crystal; symmetry; case; theory; VBM depth below vacuum [eV]
(13-3)-oriented sodium metastannate surface; C2/c, monoclinic; O-terminated, with Na2SnO beneath, from the bulk band edges; r2SCAN; 5.7